Calculated properties

We ran HSE06+D3 on zirconium nickel stannide half-Heusler and found that its unit cell volume (12 atoms) is 217.1 Å³.